Simulation summary

InTe (R-3m), Sb on Te's site, in the growth that favours it most / r²SCAN+rVV10 with HSE06 band edges / formation energy with Fermi level in mid gap: 0.35 eV
La$_2$Ni$_4$GeSi$_3$ (P$\bar{4}$m2, No. 115) / r2SCAN / reflectance (450 nm): 39 % / reflectance (550 nm): 45 % / reflectance (633 nm): 45 % / reflectance (650 nm): 46 %
CdS$_2$O$_3$·2H$_2$O (P2$_1$/c, No. 14) / r²SCAN+rVV10 / formation energy: -1.13 eV per atom
CaB$_4$S$_7$ (Pmn2$_1$, No. 31), T/K = 300 / r2SCAN / median free path (heat carriers): 5.9 nm / median speed (heat carriers): 2.4 km/s / median lifetime (heat carriers): 2.7 ps